AlB2-type WB2 in P6/mmm by revPBE → volume of the conventional unit cell (Z = 1) 26.78 Å³, volume per atom 8.925 Å³
MgPdNiIn in F-43m by PBEsol → conventional cell volume 245.8 Å³, number of formula units Z 4, volume per atom 15.36 Å³